Calculated properties

## ordered GaP0.5As0.25Sb0.25 (P3m1), (0001) plane strained biaxially by -1.5%
SevenNet-l3i5 (machine-learned potential) results
energy difference ΔE with respect to the unstrained lattice: 4.157 meV per atom
⟨σ∥⟩ (tension positive): -1.950 GPa

## CsUO3F (P21/m)
r²SCAN results
mean on-site interatomic force constant (IFC) for Cs: 37 N/m
mean on-site interatomic force constant (IFC) for U: 662 N/m
mean on-site interatomic force constant (IFC) for O: 204 N/m
mean on-site interatomic force constant (IFC) for F: 54 N/m

## NbPt (P4/mmm)
r²SCAN results
bulk modulus B: 249 GPa

## Ti3FeRh2Al3 (P-62m)
r2SCAN with spin–orbit coupling results
orbital moment μL of Ti with magnetisation parallel to [210]: -0.003 μB
orbital moment of Ti for c-axis magnetisation: -0.001 μB

## Rb2O2 (Immm), free carriers (electrons)
r2SCAN with spin–orbit coupling results
maximum power factor per unit relaxation time (PF/τ) at 300 K: 7.0 ×10¹⁰ W/(m K² s)
maximum power factor per unit relaxation time (PF/τ) at 600 K: 18 ×10¹⁰ W/(m K² s)
maximum power factor per unit relaxation time (PF/τ) at 900 K: 29 ×10¹⁰ W/(m K² s)

## Cu4HfTe4 (I-42m), holes
HSE06 with spin–orbit coupling results
maximum power factor per unit relaxation time (PF/τ) at 300 K: 14 ×10¹⁰ W/(m K² s)
maximum power factor per unit relaxation time (PF/τ) at 600 K: 38 ×10¹⁰ W/(m K² s)
maximum power factor per unit relaxation time (PF/τ) at 900 K: 56 ×10¹⁰ W/(m K² s)

## CrMnRuSb (F-43m)
r²SCAN results
CIELAB lightness L*: 75
CIE a*: -1
CIELAB yellow-blue coordinate b*: 2
C* value in CIELAB color space: 3

## Ca2NiTeO6 (P21/c)
r2SCAN+U+rVV10 results
bulk modulus B: 156 GPa

## NdN (100) grown on BaSnO3 (100)
r2SCAN+rVV10 results
work of separation (WoS): 1.65 J/m²
shortest nearest-neighbour distance across the interface: 2.38 Å
dipole potential step across the interface: -1.04 eV

## Rb2NaMnO4(100) surface (P21/m), top layer Na, then 2 O, from the bulk band edges
HSE results
surface IP: 4.61 eV

## Tl2Cu2GeTe4 (Fmm2), (110) surface, 16.5 Å film
HSE results
nearest-neighbor distance averaged over all atoms: 2.755 Å
separation of the film's two opposite outermost atomic planes: 15.75 Å
shortest interatomic distance: 2.556 Å

## Al2GeO5 (C2/c)
r²SCAN results
heat of formation: -2.73 eV atom⁻¹

## CuGa5Se8 (P-42m), at 600 K
r²SCAN results
phonon frequency below which 50% of the heat is carried: 38 cm-1
phonon frequency below which 90% of the heat is carried: 79 cm-1

## CsMgGaF6 (Imma)
r²SCAN results
effective mass of electrons along the crystallographic b axis: 0.53 m_e
electron effective mass along a: 0.56 m_e
c-axis electron effective mass: 0.56 m_e

## Cs2KU2O7 (Cmcm)
r2SCAN+U results
total spin moment (SOC included): 0.94 μB per formula unit

## Ba2Ca2BiSbS (I4mm)
HSE06 with spin–orbit coupling results
conductivity-to-relaxation-time ratio (undoped, a direction, 300 K): 4.2e-05 ×10¹⁸ per Ω m s
conductivity-to-relaxation-time ratio (undoped, a direction, 600 K): 0.024 ×10¹⁸ per Ω m s
conductivity-to-relaxation-time ratio (undoped, a direction, 900 K): 0.25 ×10¹⁸ per Ω m s
undoped electrical conductivity over relaxation time along the c axis at 300 K: 3.3e-06 ×10¹⁸ per Ω m s
undoped electrical conductivity over relaxation time along the c axis at 600 K: 0.0023 ×10¹⁸ per Ω m s
undoped electrical conductivity over relaxation time along the c axis at 900 K: 0.027 ×10¹⁸ per Ω m s

## Ge3Si2C(100) surface (I-4m2), H-terminated 7.4 Å slab
r²SCAN results
z_max − z_min of the non-H nuclei in the slab: 5.716 Å
shortest distance between non-H atoms: 1.990 Å

## ZnTe, point defect Cl_Te
r2SCAN+rVV10 with HSE06 band edges results
remark: further charges may be stable
E_ZPL (hole capture, initial charge -1): 1.19 eV
reorganization energy for hole capture by the q = -1 defect: 0.52 eV
average phonon energy for hole capture in charge state -1: 18 meV
crossing-point barrier for nonradiative multiphonon hole capture by the center in charge state -1: 0.22 eV
Eem (radiative h⁺ capture, initial charge -1): 0.68 eV
photoluminescence linewidth at 300 K for recombination of a valence-band hole with the defect in charge state -1: 0.39 eV

## NbMn4Zn (F-43m)
r²SCAN results
⟨V_Bader⟩(Nb): 15.5 Å3
⟨V_Bader⟩(Mn): 12.9 Å3
⟨V_Bader⟩(Zn): 13.9 Å3

## SrSeO4 (Cmcm)
HSE results
calculated minimum direct energy gap: 6.417 eV

## Ca2HfO4 (Pbam)
r²SCAN results
largest ωLO among the polar modes: 644 cm-1

## (BaO)0.436(Al2O3)0.212(HfO2)0.352 glass
r2SCAN+rVV10 results
remark: a learned potential made the glass
dens.: 5.71 g/cm3

## YMgCu2Si2 (P-3m1)
r²SCAN results
distance between the nearest copper and silicon atoms: 2.38 Å
distance between the nearest magnesium and copper atoms: 2.70 Å
distance between the nearest yttrium and silicon atoms: 2.98 Å

## BaAg2BS4 (I-42m)
r²SCAN results
Ag 4d projected DOS at the Fermi level (states/eV per Ag atom): 0.39
Ba 5d projected DOS at the Fermi level (states/eV per Ba atom): 0.076
B 2p projected DOS at the Fermi level (states/eV per B atom): 0.039
S 3p projected DOS at the Fermi level (states/eV per S atom): 0.66

## KAgHfF6 (P312)
r²SCAN results
K-site Vzz: 0.49 ×10²¹ V/m²
ηQ(K): 0.00
magnitude of the K quadrupole coupling constant: 0.707 MHz
max. NQR freq. (K): 0.354 MHz
Ag-site Vzz: 3.81 ×10²¹ V/m²
ηQ(Ag): 0.00

## VMnRuGa (P4mm)
r²SCAN results
Ga-site Vzz: -4.18 ×10²¹ V/m²
ηQ(Ga): 0.00
magnitude of the Ga quadrupole coupling constant: 17.3 MHz
max. NQR freq. (Ga): 8.64 MHz

## hexagonal perovskite Ba5Ta4O15, free carriers (electrons)
HSE06 with spin–orbit coupling results
thermoelectric power at 600 K and a carrier density of 1e+18 cm⁻³: -634 μV/K
thermoelectric power at 600 K and a carrier density of 1e+19 cm⁻³: -437 μV/K
thermoelectric power at 600 K and a carrier density of 1e+20 cm⁻³: -248 μV/K
thermoelectric power at 600 K and a carrier density of 1e+21 cm⁻³: -110 μV/K

## SnSiSe3 (P21/c), point defect Se_Sn, optimal growth conditions for forming the defect
r2SCAN+rVV10 with HSE06 band edges results
remark: further charges may be stable
formation energy at the VBM for charge state +2: 1.38 eV
formation energy at the VBM for charge state +1: 1.62 eV
formation energy at the VBM for charge state 0: 1.69 eV
formation energy at the VBM for charge state -2: 3.51 eV

## MgHf5Ru6 (Immm)
r²SCAN results
ρλ product along the least favorable axis: 16.8 ×10⁻¹⁶ Ω m²

## MgPtSn (F-43m), neutral Pt-on-Sn antisite, 24-atom cell
GGA-PBEsol results
near-Fermi-level density of states (DOS, window half-width ≈ 0.4 eV): 0.447 states/eV per atom

## Sr4Bi2O (P21/m)
r2SCAN+rVV10 and r2SCAN results
frequency of the strongest IR mode: 414 cm-1
maximum IR mode intensity: 832 km/mol
sum of infrared (IR) band intensities: 2777 km/mol
largest ωLO among the polar modes: 437 cm-1

## Nb3CuN (Cmcm)
r²SCAN results
real relative permittivity (n² − k²) at 633 nm: 2.0
imaginary part of the dielectric function at 633 nm: 27